Simulation summary

[r2SCAN+rVV10] AgTaO3 (R-3c): unit cell volume (hexagonal axes, Z = 6) = 360.0 Å³, volume per atom = 12.00 Å³
[r2SCAN] SrRhAlSi2 (I-4m2): conventional cell volume (10 atoms) = 181.1 Å³
[PBEsol] Pd3Au2Hg2Cd4 (Cmmm): volume of the conventional unit cell = 394.9 Å³, number of atoms in the cell = 22
[PBEsol] VInO3 (P6_3/mmc): unit cell volume = 121.4 Å³, number of atoms in the cell = 10, volume per atom = 12.14 Å³
[PBE] Ca4ScNbSe8 (C2/m): unit cell volume (28 atoms) = 766.5 Å³, volume per atom = 27.38 Å³
[LDA] HgF (I4/mmm): unit cell volume = 137.0 Å³, number of atoms in the cell = 8
[rVV10] HfSnPt2Se8 (P2/m): unit-cell volume (12 atoms) = 292.5 Å³
[PBEsol] Sc2InAl2N5 (R-3m): cell volume V (hexagonal axes, 30 atoms) = 310.3 Å³